First-principles data

Task: estimate the r2SCANh result for TmPt3 in Pm-3m.
Answer: unit-cell volume (Z = 1) 66.12 Å³ and volume per atom 16.53 Å³

Q: What does r2SCAN give for InNi4Gd in F-43m?
A: The unit-cell volume is 344.6 Å³ and the number of formula units Z is 4.

Task: estimate the r2SCAN+rVV10 result for Ti3Te4 in C2/m.
Answer: unit-cell volume 344.7 Å³ and number of formula units Z 2

Task: estimate the r2SCAN+rVV10 result for K2Sc2Se3S in Pm.
Answer: unit-cell volume 199.4 Å³, number of formula units Z 1 and volume per atom 24.92 Å³

Q: What does PBE give for OsV6Ge in Pm-3?
A: The unit-cell volume is 108.8 Å³ and the number of atoms in the cell is 8.

Q: What does MS-PBEl give for MgZnO2 in Pmmn?
A: The unit-cell volume is 78.34 Å³ and the number of formula units Z is 2.

Q: What does r2SCAN give for Ta4C2N in I4/mmm?
A: The unit-cell volume (Z = 2) is 170.1 Å³ and the volume per atom is 12.15 Å³.

Task: estimate the PBEsol result for In2BaTe2Se2 in C2.
Answer: unit-cell volume 465.6 Å³, number of formula units Z 2 and volume per atom 33.26 Å³